Computed values

Within r2SCAN+D3(BJ), TcMnHg₂F₁₂ (C2/m) is found to have a crystal density of 6.191 g cm⁻³, a mean NN distance of 1.921 Å, a lattice parameter a of 10.44 Å, a length of lattice vector b of 7.786 Å, a unit cell dimension c of 5.509 Å and a cell angle beta (conventional cell) of 110.5 deg.

Within r2SCAN meta-GGA, Sr2AuGa3 (Pmm2) is found to have an atomic volume of 26 Å3/atom.

L12 HfPt3 (Pm-3m) (-2.25% biaxial strain in the (001) plane) was studied in HSE06 hybrid DFT, where its calculated energy gap equals 0.0 eV.

Within PBEsol+DMFT at 600 K with a fixed double counting, Rh₂NiSr₂ (P3̄m1) (double counting: fixed, bands: pbesol, kelvin: 600) is found to have a percentage of magnetic-ion-derived states at the poorer edge of the DMFT gap Eg, reported as 0 if Eg is zero or set by a wide band of 0.00 %.